Compound	Symmetry	Theory	Result
In<sub>2</sub>NiMg<sub>8</sub>	Immm	r2SCAN meta-GGA	elastic constant C<sub>11</sub> 89.6 GPa; elastic constant C<sub>12</sub> 35.3 GPa; elastic constant C<sub>13</sub> 22.0 GPa; elastic constant C<sub>22</sub> 67.8 GPa; elastic constant C<sub>23</sub> 37.2 GPa; elastic constant C<sub>33</sub> 78.9 GPa
ordered Ba<sub>1.5</sub>Sr<sub>0.5</sub>Ge	Ibam	r2SCAN meta-GGA	elastic constant C<sub>44</sub> 6.2 GPa; elastic constant C<sub>55</sub> 19.4 GPa; elastic constant C<sub>66</sub> 10.1 GPa
Ga<sub>2</sub>Pd<sub>8</sub>P	P4/mmm	r2SCAN meta-GGA	elastic constant C<sub>11</sub> 236 GPa; elastic constant C<sub>12</sub> 160 GPa; elastic constant C<sub>13</sub> 145 GPa; elastic constant C<sub>33</sub> 235 GPa; elastic constant C<sub>44</sub> 68.9 GPa; elastic constant C<sub>66</sub> 92.3 GPa
WYSr<sub>2</sub>O<sub>6</sub>	C2/m	r2SCAN+U	elastic constant C<sub>46</sub> -12.0 GPa
CoAsTe	P2<sub>1</sub>/c	r2SCAN meta-GGA	elastic constant C<sub>44</sub> 80.7 GPa; elastic constant C<sub>55</sub> 62.2 GPa; elastic constant C<sub>66</sub> 91.6 GPa; elastic constant C<sub>15</sub> 10.6 GPa; elastic constant C<sub>25</sub> -7.3 GPa; elastic constant C<sub>35</sub> -11.6 GPa
Ga<sub>3</sub>Ir<sub>2</sub>Sr<sub>4</sub>	C2/m	r2SCAN meta-GGA	elastic constant C<sub>11</sub> 62.4 GPa; elastic constant C<sub>12</sub> 38.0 GPa; elastic constant C<sub>13</sub> 25.1 GPa; elastic constant C<sub>22</sub> 97.4 GPa; elastic constant C<sub>23</sub> 26.4 GPa; elastic constant C<sub>33</sub> 67.8 GPa
Ga<sub>8</sub>Pt<sub>2</sub>Ir	C2/m	r2SCAN meta-GGA	elastic constant C<sub>44</sub> 68.2 GPa; elastic constant C<sub>55</sub> 66.4 GPa; elastic constant C<sub>66</sub> 59.7 GPa; elastic constant C<sub>15</sub> 2.3 GPa; elastic constant C<sub>25</sub> 2.0 GPa; elastic constant C<sub>35</sub> 5.9 GPa
ordered W<sub>0.5</sub>Mo<sub>0.5</sub>Te<sub>1.5</sub>Se<sub>0.5</sub>	P3m1	r2SCAN+rVV10	elastic constant C<sub>11</sub> 149 GPa; elastic constant C<sub>12</sub> 32.4 GPa; elastic constant C<sub>13</sub> 11.5 GPa; elastic constant C<sub>33</sub> 45.6 GPa; elastic constant C<sub>44</sub> 17.9 GPa; elastic constant C<sub>14</sub> 0.0 GPa
Fe<sub>7</sub>O<sub>8</sub>	P-1	r2SCAN+U	elastic constant C<sub>44</sub> 63.1 GPa; elastic constant C<sub>55</sub> 73.2 GPa; elastic constant C<sub>66</sub> 71.5 GPa; elastic constant C<sub>14</sub> 6.1 GPa; elastic constant C<sub>15</sub> 9.4 GPa; elastic constant C<sub>16</sub> -5.6 GPa
Sr16V8O31	P1	r2SCAN+U	elastic constant C<sub>11</sub> 225 GPa; elastic constant C<sub>12</sub> 76.9 GPa; elastic constant C<sub>13</sub> 78.8 GPa; elastic constant C<sub>22</sub> 213 GPa; elastic constant C<sub>23</sub> 77.3 GPa; elastic constant C<sub>33</sub> 212 GPa
SnCN<sub>2</sub>	P6<sub>3</sub>/mmc	r2SCAN meta-GGA	elastic constant C<sub>11</sub> 75.1 GPa; elastic constant C<sub>12</sub> 43.8 GPa; elastic constant C<sub>13</sub> 54.5 GPa; elastic constant C<sub>33</sub> 130 GPa; elastic constant C<sub>44</sub> 16.3 GPa
C14H24Cl2N4O10	P-1	r2SCAN+rVV10	elastic constant C<sub>11</sub> 64.9 GPa; elastic constant C<sub>12</sub> 16.7 GPa; elastic constant C<sub>13</sub> 10.9 GPa; elastic constant C<sub>22</sub> 22.9 GPa; elastic constant C<sub>23</sub> 11.8 GPa; elastic constant C<sub>33</sub> 34.4 GPa
stillwellite-type LaGeBO<sub>5</sub>	P3<sub>1</sub>	r2SCAN meta-GGA	elastic constant C<sub>11</sub> 217 GPa; elastic constant C<sub>12</sub> 90.9 GPa; elastic constant C<sub>13</sub> 103 GPa; elastic constant C<sub>33</sub> 268 GPa; elastic constant C<sub>44</sub> 64.1 GPa; elastic constant C<sub>14</sub> -5.7 GPa
BiPdTe	P213	r2SCAN+rVV10	elastic constant C<sub>11</sub> 137 GPa; elastic constant C<sub>12</sub> 59.6 GPa; elastic constant C<sub>44</sub> 27.4 GPa
ZnNiCoY<sub>2</sub>	Imm2	r2SCAN meta-GGA	elastic constant C<sub>11</sub> 130 GPa; elastic constant C<sub>12</sub> 62.9 GPa; elastic constant C<sub>13</sub> 70.6 GPa; elastic constant C<sub>22</sub> 140 GPa; elastic constant C<sub>23</sub> 61.4 GPa; elastic constant C<sub>33</sub> 129 GPa
Fe<sub>4</sub>Nb<sub>3</sub>B<sub>7</sub>	Cmcm	r2SCAN meta-GGA	elastic constant C<sub>44</sub> 197 GPa; elastic constant C<sub>55</sub> 212 GPa; elastic constant C<sub>66</sub> 217 GPa